Simulation summary

| formula | symmetry | system | functional | lattice thermal conductivity (κ$_l$) along [100] [W/(m·K)] | lattice thermal conductivity along the b axis [W/(m·K)] | lattice part of the thermal conductivity along c [W/(m·K)] |
|---|---|---|---|---|---|---|
| Pt$_2$GeO$_6$ | C2/m, No. 12 | T = 300 K | r2SCAN+rVV10 | 41 | 110 | 33 |